Computed values

## HgIn4As4Se (R3m), holes
r2SCAN + SOC results
remark: The undoped crystal's own electrons and holes change the coefficient by 10 μV/K or more up to 10¹⁹ per cm³ at 300 K, up to 10¹⁹ at 600 K and up to 10²⁰ at 900 K, and the second set's often at heavier doping and lower temperature too. Those values, of which some even have their sign reversed, hang on the gap, and on giving electrons and holes the same relaxation time. r2SCAN can close a real gap
Seebeck coefficient S at T = 600 K and doping concentration 1e+18 cm⁻³: -67 uV/K
Seebeck coefficient S at T = 600 K and doping concentration 1e+19 cm⁻³: 94 uV/K
Seebeck coefficient S at T = 600 K and doping concentration 1e+20 cm⁻³: 163 uV/K
Seebeck coefficient S at T = 600 K and doping concentration 1e+21 cm⁻³: 81 uV/K

## SnS (Cmcm), electrons
r2SCAN + SOC results
remark: The undoped crystal's own electrons and holes change the coefficient by 10 μV/K or more up to 10¹⁸ per cm³ at 900 K, and the second set's often at heavier doping and lower temperature too. Those values hang on the gap, and on giving electrons and holes the same relaxation time. r2SCAN usually makes a gap too narrow. HSE06 gives these bands a gap of 1.31 eV
Seebeck coefficient S at T = 600 K and doping concentration 1e+18 cm⁻³: -548 uV/K
Seebeck coefficient S at T = 600 K and doping concentration 1e+19 cm⁻³: -352 uV/K
Seebeck coefficient S at T = 600 K and doping concentration 1e+20 cm⁻³: -167 uV/K
Seebeck coefficient S at T = 600 K and doping concentration 1e+21 cm⁻³: -58 uV/K

## AlSrLiF<sub>6</sub> (LiSAF), holes
HSE06 + SOC results
remark: The holes are so heavy that they may hop rather than move in bands, which the calculation assumes
Seebeck coefficient S at T = 600 K and doping concentration 1e+18 cm⁻³: 934 uV/K
Seebeck coefficient S at T = 600 K and doping concentration 1e+19 cm⁻³: 736 uV/K
Seebeck coefficient S at T = 600 K and doping concentration 1e+20 cm⁻³: 538 uV/K
Seebeck coefficient S at T = 600 K and doping concentration 1e+21 cm⁻³: 340 uV/K

## BaLiGe<sub>2</sub> (Pnma), holes
r2SCAN + SOC results
remark: The undoped crystal's own electrons and holes change the coefficient by 10 μV/K or more up to 10²¹ per cm³ at 300 K, up to 10²¹ at 600 K and up to 10²¹ at 900 K, and the second set's often at heavier doping and lower temperature too. Those values hang on the overlap, and on giving electrons and holes the same relaxation time. r2SCAN can close a real gap. HSE06 gives these bands no gap
Seebeck coefficient S at T = 600 K and doping concentration 1e+18 cm⁻³: 2 uV/K
Seebeck coefficient S at T = 600 K and doping concentration 1e+19 cm⁻³: 2 uV/K
Seebeck coefficient S at T = 600 K and doping concentration 1e+20 cm⁻³: 2 uV/K
Seebeck coefficient S at T = 600 K and doping concentration 1e+21 cm⁻³: 1 uV/K

## WInBiO<sub>6</sub> (P-31c), n-type conduction
r2SCAN + SOC results
Seebeck coefficient S at T = 600 K and doping concentration 1e+18 cm⁻³: -622 uV/K
Seebeck coefficient S at T = 600 K and doping concentration 1e+19 cm⁻³: -424 uV/K
Seebeck coefficient S at T = 600 K and doping concentration 1e+20 cm⁻³: -233 uV/K
Seebeck coefficient S at T = 600 K and doping concentration 1e+21 cm⁻³: -78 uV/K

## Bi<sub>2</sub>Pt<sub>4</sub>Hf<sub>3</sub>Sb<sub>2</sub> (I-42m), n-type conduction
r2SCAN + SOC results
remark: The undoped crystal's own electrons and holes change the coefficient by 10 μV/K or more up to 10¹⁸ per cm³ at 600 K and up to 10¹⁹ at 900 K, and the second set's often at heavier doping and lower temperature too. Those values hang on the gap, and on giving electrons and holes the same relaxation time. HSE06 gives these bands a gap of 0.71 eV
Seebeck coefficient S at T = 600 K and doping concentration 1e+18 cm⁻³: -422 uV/K
Seebeck coefficient S at T = 600 K and doping concentration 1e+19 cm⁻³: -268 uV/K
Seebeck coefficient S at T = 600 K and doping concentration 1e+20 cm⁻³: -109 uV/K
Seebeck coefficient S at T = 600 K and doping concentration 1e+21 cm⁻³: -69 uV/K

## RhF<sub>3</sub> (R-3c), n-type conduction
r2SCAN + SOC results
remark: The undoped crystal's own electrons and holes change the coefficient by 10 μV/K or more up to 10¹⁸ per cm³ at 900 K, and the second set's often at heavier doping and lower temperature too. Those values hang on the gap, and on giving electrons and holes the same relaxation time. r2SCAN usually makes a gap too narrow. HSE06 gives these bands a gap of 3.12 eV
Seebeck coefficient S at T = 600 K and doping concentration 1e+18 cm⁻³: -859 uV/K
Seebeck coefficient S at T = 600 K and doping concentration 1e+19 cm⁻³: -661 uV/K
Seebeck coefficient S at T = 600 K and doping concentration 1e+20 cm⁻³: -462 uV/K
Seebeck coefficient S at T = 600 K and doping concentration 1e+21 cm⁻³: -266 uV/K

## Nb<sub>3</sub>Sr<sub>2</sub>CsO<sub>10</sub> (P4/mmm), n-type conduction
r2SCAN + SOC results
Seebeck coefficient S at T = 600 K and doping concentration 1e+18 cm⁻³: -493 uV/K
Seebeck coefficient S at T = 600 K and doping concentration 1e+19 cm⁻³: -295 uV/K
Seebeck coefficient S at T = 600 K and doping concentration 1e+20 cm⁻³: -104 uV/K

## BeBaSiO<sub>4</sub> (Cm), holes
HSE06 + SOC results
Seebeck coefficient S at T = 600 K and doping concentration 1e+18 cm⁻³: 761 uV/K
Seebeck coefficient S at T = 600 K and doping concentration 1e+19 cm⁻³: 563 uV/K
Seebeck coefficient S at T = 600 K and doping concentration 1e+20 cm⁻³: 366 uV/K
Seebeck coefficient S at T = 600 K and doping concentration 1e+21 cm⁻³: 175 uV/K

## MgB<sub>9</sub>N (R-3m), holes
HSE06 + SOC results
Seebeck coefficient S at T = 600 K and doping concentration 1e+18 cm⁻³: 654 uV/K
Seebeck coefficient S at T = 600 K and doping concentration 1e+19 cm⁻³: 456 uV/K
Seebeck coefficient S at T = 600 K and doping concentration 1e+20 cm⁻³: 266 uV/K
Seebeck coefficient S at T = 600 K and doping concentration 1e+21 cm⁻³: 106 uV/K

## LaScGe2O7 (C2), holes
HSE06 + SOC results
Seebeck coefficient S at T = 600 K and doping concentration 1e+18 cm⁻³: 765 uV/K
Seebeck coefficient S at T = 600 K and doping concentration 1e+19 cm⁻³: 567 uV/K
Seebeck coefficient S at T = 600 K and doping concentration 1e+20 cm⁻³: 369 uV/K
Seebeck coefficient S at T = 600 K and doping concentration 1e+21 cm⁻³: 178 uV/K

## MgCa<sub>2</sub>O<sub>3</sub> (P-3m1), holes
r2SCAN + SOC results
Seebeck coefficient S at T = 600 K and doping concentration 1e+18 cm⁻³: 710 uV/K
Seebeck coefficient S at T = 600 K and doping concentration 1e+19 cm⁻³: 513 uV/K
Seebeck coefficient S at T = 600 K and doping concentration 1e+20 cm⁻³: 323 uV/K
Seebeck coefficient S at T = 600 K and doping concentration 1e+21 cm⁻³: 165 uV/K

## c-BP, n-type conduction
r2SCAN + SOC results
Seebeck coefficient S at T = 600 K and doping concentration 1e+18 cm⁻³: -621 uV/K
Seebeck coefficient S at T = 600 K and doping concentration 1e+19 cm⁻³: -423 uV/K
Seebeck coefficient S at T = 600 K and doping concentration 1e+20 cm⁻³: -231 uV/K
Seebeck coefficient S at T = 600 K and doping concentration 1e+21 cm⁻³: -78 uV/K

## zinc-blende InN, holes
r2SCAN + SOC results
remark: The undoped crystal's own electrons and holes change the coefficient by 10 μV/K or more up to 10²⁰ per cm³ at 300 K, up to 10²⁰ at 600 K and up to 10²⁰ at 900 K, and the second set's often at heavier doping and lower temperature too. Those values, of which some even have their sign reversed, hang on the gap, and on giving electrons and holes the same relaxation time. r2SCAN can close a real gap. HSE06 gives these bands a gap of 0.48 eV
Seebeck coefficient S at T = 600 K and doping concentration 1e+18 cm⁻³: -46 uV/K
Seebeck coefficient S at T = 600 K and doping concentration 1e+19 cm⁻³: 13 uV/K
Seebeck coefficient S at T = 600 K and doping concentration 1e+20 cm⁻³: 246 uV/K
Seebeck coefficient S at T = 600 K and doping concentration 1e+21 cm⁻³: 139 uV/K

## LiSmGe (P-62m), electrons
HSE results
Seebeck coefficient S at T = 600 K and doping concentration 1e+20 cm⁻³: -73 uV/K
Seebeck coefficient S at T = 600 K and doping concentration 1e+21 cm⁻³: -19 uV/K

## Be<sub>5</sub>Hf (P6/mmm), holes
HSE06 + SOC results
Seebeck coefficient S at T = 600 K and doping concentration 1e+18 cm⁻³: 16 uV/K
Seebeck coefficient S at T = 600 K and doping concentration 1e+19 cm⁻³: 16 uV/K
Seebeck coefficient S at T = 600 K and doping concentration 1e+20 cm⁻³: 16 uV/K
Seebeck coefficient S at T = 600 K and doping concentration 1e+21 cm⁻³: 16 uV/K

## AuAg<sub>2</sub>AsS<sub>4</sub> (I-4), holes
HSE06 + SOC results
Seebeck coefficient S at T = 600 K and doping concentration 1e+18 cm⁻³: 711 uV/K
Seebeck coefficient S at T = 600 K and doping concentration 1e+19 cm⁻³: 515 uV/K
Seebeck coefficient S at T = 600 K and doping concentration 1e+20 cm⁻³: 331 uV/K
Seebeck coefficient S at T = 600 K and doping concentration 1e+21 cm⁻³: 165 uV/K

## CaCl<sub>2</sub>·2H<sub>2</sub>O (Pbcn), n-type conduction
r2SCAN + SOC results
Seebeck coefficient S at T = 600 K and doping concentration 1e+18 cm⁻³: -487 uV/K
Seebeck coefficient S at T = 600 K and doping concentration 1e+19 cm⁻³: -291 uV/K
Seebeck coefficient S at T = 600 K and doping concentration 1e+20 cm⁻³: -120 uV/K

## SnGa<sub>2</sub>O<sub>4</sub> (Ama2), n-type conduction
HSE06 + SOC results
Seebeck coefficient S at T = 600 K and doping concentration 1e+18 cm⁻³: -685 uV/K
Seebeck coefficient S at T = 600 K and doping concentration 1e+19 cm⁻³: -488 uV/K
Seebeck coefficient S at T = 600 K and doping concentration 1e+20 cm⁻³: -296 uV/K
Seebeck coefficient S at T = 600 K and doping concentration 1e+21 cm⁻³: -125 uV/K

## Ba<sub>3</sub>Ge<sub>2</sub>N<sub>2</sub> (P2<sub>1</sub>/m), n-type conduction
HSE06 + SOC results
Seebeck coefficient S at T = 600 K and doping concentration 1e+18 cm⁻³: -10 uV/K
Seebeck coefficient S at T = 600 K and doping concentration 1e+19 cm⁻³: -10 uV/K
Seebeck coefficient S at T = 600 K and doping concentration 1e+20 cm⁻³: -9 uV/K
Seebeck coefficient S at T = 600 K and doping concentration 1e+21 cm⁻³: -7 uV/K

## Na2Mg(SeO4)2·2H2O (P-1), holes
HSE06 + SOC results
remark: The holes are so heavy that they may hop rather than move in bands, which the calculation assumes
Seebeck coefficient S at T = 600 K and doping concentration 1e+18 cm⁻³: 830 uV/K
Seebeck coefficient S at T = 600 K and doping concentration 1e+19 cm⁻³: 631 uV/K
Seebeck coefficient S at T = 600 K and doping concentration 1e+20 cm⁻³: 433 uV/K
Seebeck coefficient S at T = 600 K and doping concentration 1e+21 cm⁻³: 239 uV/K

## BiTa2O6F (Imma), electrons
r2SCAN + SOC results
Seebeck coefficient S at T = 600 K and doping concentration 1e+18 cm⁻³: -596 uV/K
Seebeck coefficient S at T = 600 K and doping concentration 1e+19 cm⁻³: -400 uV/K
Seebeck coefficient S at T = 600 K and doping concentration 1e+20 cm⁻³: -222 uV/K
Seebeck coefficient S at T = 600 K and doping concentration 1e+21 cm⁻³: -105 uV/K

## MgCu<sub>2</sub>SiTe<sub>4</sub> (I-42m), n-type conduction
r2SCAN + SOC results
remark: The undoped crystal's own electrons and holes change the coefficient by 10 μV/K or more up to 10¹⁸ per cm³ at 900 K, and the second set's often at heavier doping and lower temperature too. Those values hang on the gap, and on giving electrons and holes the same relaxation time. r2SCAN usually makes a gap too narrow. HSE06 gives these bands a gap of 1.37 eV
Seebeck coefficient S at T = 600 K and doping concentration 1e+18 cm⁻³: -552 uV/K
Seebeck coefficient S at T = 600 K and doping concentration 1e+19 cm⁻³: -356 uV/K
Seebeck coefficient S at T = 600 K and doping concentration 1e+20 cm⁻³: -183 uV/K
Seebeck coefficient S at T = 600 K and doping concentration 1e+21 cm⁻³: -89 uV/K

## AcOCl (P4/nmm), electrons
r2SCAN + SOC results
Seebeck coefficient S at T = 600 K and doping concentration 1e+18 cm⁻³: -504 uV/K
Seebeck coefficient S at T = 600 K and doping concentration 1e+19 cm⁻³: -308 uV/K
Seebeck coefficient S at T = 600 K and doping concentration 1e+20 cm⁻³: -131 uV/K

## alpha-GaPO<sub>4</sub> (P3<sub>1</sub>21), n-type conduction
HSE06 + SOC results
Seebeck coefficient S at T = 600 K and doping concentration 1e+18 cm⁻³: -494 uV/K
Seebeck coefficient S at T = 600 K and doping concentration 1e+19 cm⁻³: -298 uV/K
Seebeck coefficient S at T = 600 K and doping concentration 1e+20 cm⁻³: -125 uV/K

## Au3ScO6 (P-1), holes
r2SCAN + SOC results
remark: The undoped crystal's own electrons and holes change the coefficient by 10 μV/K or more up to 10¹⁸ per cm³ at 900 K, and the second set's often at heavier doping and lower temperature too. Those values hang on the gap, and on giving electrons and holes the same relaxation time. r2SCAN usually makes a gap too narrow. HSE06 gives these bands a gap of 2.52 eV
Seebeck coefficient S at T = 600 K and doping concentration 1e+18 cm⁻³: 722 uV/K
Seebeck coefficient S at T = 600 K and doping concentration 1e+19 cm⁻³: 524 uV/K
Seebeck coefficient S at T = 600 K and doping concentration 1e+20 cm⁻³: 330 uV/K
Seebeck coefficient S at T = 600 K and doping concentration 1e+21 cm⁻³: 162 uV/K

## β-SrNH, n-type conduction
r2SCAN + SOC results
Seebeck coefficient S at T = 600 K and doping concentration 1e+18 cm⁻³: -617 uV/K
Seebeck coefficient S at T = 600 K and doping concentration 1e+19 cm⁻³: -420 uV/K
Seebeck coefficient S at T = 600 K and doping concentration 1e+20 cm⁻³: -230 uV/K
Seebeck coefficient S at T = 600 K and doping concentration 1e+21 cm⁻³: -81 uV/K

## ordered Ag<sub>2</sub>Te<sub>0.75</sub>Se<sub>0.25</sub> (P1), n-type conduction
HSE06 + SOC results
Seebeck coefficient S at T = 600 K and doping concentration 1e+18 cm⁻³: -374 uV/K
Seebeck coefficient S at T = 600 K and doping concentration 1e+19 cm⁻³: -194 uV/K
Seebeck coefficient S at T = 600 K and doping concentration 1e+20 cm⁻³: -62 uV/K

## cubic NiP<sub>2</sub> (Pa-3), n-type conduction
r2SCAN + SOC results
remark: The undoped crystal's own electrons and holes change the coefficient by 10 μV/K or more up to 10²⁰ per cm³ at 300 K, up to 10²¹ at 600 K and up to 10²¹ at 900 K, and the second set's often at heavier doping and lower temperature too. Those values, of which some even have their sign reversed, hang on the overlap, and on giving electrons and holes the same relaxation time. r2SCAN can close a real gap. HSE06 gives these bands no gap
Seebeck coefficient S at T = 600 K and doping concentration 1e+18 cm⁻³: 100 uV/K
Seebeck coefficient S at T = 600 K and doping concentration 1e+19 cm⁻³: 98 uV/K
Seebeck coefficient S at T = 600 K and doping concentration 1e+20 cm⁻³: 72 uV/K
Seebeck coefficient S at T = 600 K and doping concentration 1e+21 cm⁻³: -91 uV/K

## BeSnAsP (Cc), electrons
HSE06 + SOC results
Seebeck coefficient S at T = 600 K and doping concentration 1e+18 cm⁻³: -555 uV/K
Seebeck coefficient S at T = 600 K and doping concentration 1e+19 cm⁻³: -358 uV/K
Seebeck coefficient S at T = 600 K and doping concentration 1e+20 cm⁻³: -177 uV/K
Seebeck coefficient S at T = 600 K and doping concentration 1e+21 cm⁻³: -86 uV/K

## Ba2MgB6O12 (R-3), holes
HSE06 + SOC results
Seebeck coefficient S at T = 600 K and doping concentration 1e+18 cm⁻³: 770 uV/K
Seebeck coefficient S at T = 600 K and doping concentration 1e+19 cm⁻³: 572 uV/K
Seebeck coefficient S at T = 600 K and doping concentration 1e+20 cm⁻³: 373 uV/K
Seebeck coefficient S at T = 600 K and doping concentration 1e+21 cm⁻³: 171 uV/K

## TiLaGe<sub>3</sub> (P6<sub>3</sub>/mmc), holes
r2SCAN + SOC results
remark: The undoped crystal's own electrons and holes change the coefficient by 10 μV/K or more up to 10²¹ per cm³ at 300 K, up to 10²¹ at 600 K and up to 10²¹ at 900 K, and the second set's often at heavier doping and lower temperature too. Those values, of which some even have their sign reversed, hang on the overlap, and on giving electrons and holes the same relaxation time. HSE06 gives these bands no gap
Seebeck coefficient S at T = 600 K and doping concentration 1e+18 cm⁻³: -11 uV/K
Seebeck coefficient S at T = 600 K and doping concentration 1e+19 cm⁻³: -11 uV/K
Seebeck coefficient S at T = 600 K and doping concentration 1e+20 cm⁻³: -10 uV/K
Seebeck coefficient S at T = 600 K and doping concentration 1e+21 cm⁻³: -4 uV/K